DFT results

| compound | space group | functional | remark | energy of mixing from Ir and Cu in the Fm-3m structure [meV/atom] |
|---|---|---|---|---|
| Cu3Ir | Pm-3m | DFT-r2SCAN | doubtful | 100.1 |